First-principles data

With r2SCAN, against HSE06's band edges, we obtain for As on S's site in Sc2S3 (Fddd) a photon energy ħω_max at the maximum of the defect emission band of 0.71 eV and a classical capture barrier of 0.36 eV.